Li$_2$AgPuCl$_6$ in #146; r2SCAN+U; hull distance: 34 meV per atom; theoretical density: 4.12 g/cm3
CoF3 in I4/mcm; r2SCAN+U; hull distance: 18 meV per atom; theoretical density: 3.49 g/cm3; vs lab value: CoF3 (phase not stated): density 3.88 g/cm³ (hexagonal crystals)
Li$_9$V$_5$Si$_2$O$_{16}$ in #2; r2SCAN+U; hull distance: 46 meV per atom; theoretical density: 3.84 g/cm3
(Cl2)(AsF6) in C2/m; r2SCAN+rVV10; hull distance: 9 meV per atom; E$_{coh}$: 2.91 eV/atom; theoretical density: 3.20 g/cm3